| Compound | Symmetry | Case | Theory | Remark | Result | observed |
|---|---|---|---|---|---|---|
| 1T-TiTe2 | P-3m1 | - | SCAN+rVV10 | - | density of electronic states g(E) within roughly 0.2 eV on either side of the Fermi level 0.432 states/eV per atom; average v_F 4.094 10⁵ m/s | - |
| I₂K₄O₉ | P6₃/mmc | - | DFT-r2SCAN | has imaginary modes | min. phonon freq. (imag. as negative) -57 cm⁻¹; phonon cutoff frequency 839 cm⁻¹; maximum ω_LO(Γ) 836 cm⁻¹ | - |
| GeF3 | R-3 | - | DFT-r2SCAN | - | effective mass of conduction electrons within the a–b plane 1.0 m0; electron mass parallel to the c-axis 0.72 m0 | - |
| Mo₄N₃ | C2/m | - | DFT-PBEsol | - | cell volume per atom 10.6 Å³/atom | - |
| In₂Ru₄TaW | R3̄m | 1 + 1 superlattice | DFT-HSE06 | - | density of electronic states g(E) within roughly 0.4 eV on either side of the Fermi level 0.700 states/eV per atom | - |
| orthorhombic NdRhO₃(001) covered by cubic ZnSe(110) | - | - | r2SCAN+rVV10 | - | ideal work of separation 1.68 J/m^2; closest atomic contact across the interface 1.97 Å; interface dipole (ID) 0.34 eV | - |
| In₂NbScV₄ | P4/mmm | - | DFT-r2SCAN | - | K_0 104 GPa | - |
| P₆Si₂Sr₅ | Pbam | - | r2SCAN+rVV10 | - | cell volume per atom 24.7 Å³/atom | - |
| Be3P2 | P63/mmc | - | DFT-r2SCAN | - | density ρ 2.163 g/cm^3; average nearest-neighbor distance 2.146 Å; a 3.598 Å; c lattice constant 12.18 Å; avg. 1NN shell distance (P site) 2.191 Å | Be3P2 (cubic, anti-Mn2O3 type, Ia-3): density = 2.25 g/cm³ (298 K) |
| orthorhombic LaRh(010) covered by cubic CoSi₂(110) | - | - | r2SCAN+rVV10 | - | ideal work of separation 2.31 J/m^2; closest atomic contact across the interface 2.38 Å; contact potential difference (CPD) 2.18 eV | - |
| CuRh₂Sc | P4/mmm | - | DFT-r2SCAN | - | J_s 0.12 T; degree of spin polarisation at the Fermi energy -45 % | - |
| CdK₂O₇P₂ | C2/c | holes | HSE06 + spin-orbit coupling | - | maximum PF/τ at 300 K 5.7 ×10¹⁰ W/(m K² s); maximum PF/τ at 600 K 12 ×10¹⁰ W/(m K² s); maximum PF/τ at 900 K 14 ×10¹⁰ W/(m K² s) | - |
| Ca₅LaS₆ | C2/m | - | DFT-r2SCAN | - | number of electrons in occupied 5d states per La atom 2.1; number of electrons in occupied 4f states per La atom 0.2; band center ε_4f − E_F of occupied La states -4.04 eV; number of electrons in occupied 3p states per S atom 5.2; band center ε_3p − E_F of occupied S states -4.58 eV | - |
| O₂RbSc | P6₃/mmc | - | DFT-r2SCAN | - | effective mass of conduction electrons within the a–b plane 0.65 m0; electron mass parallel to the c-axis 0.78 m0 | - |
| AcOPTc | P4/nmm | - | DFT-r2SCAN | - | V_zz(P) 0.00 ×10²¹ V/m²; V_zz(O) 1.01 ×10²¹ V/m²; quadrupole asymmetry parameter for oxygen 0.00; magnitude of C_Q(O) 0.627 MHz; highest ν_NQR(O) 0.188 MHz | - |
| Cu3SbS3 | P21/c | - | DFT-r2SCAN | - | shortest Cu–S bond length 2.24 Å; shortest Sb–S bond length 2.45 Å | - |